Calculations on Co₃N (P6₃22) (+1.6% (101̄0) biaxial strain) with PBEsol+DMFT yield an electronic heat capacity coefficient γ of 42.72 mJ/(mol K²).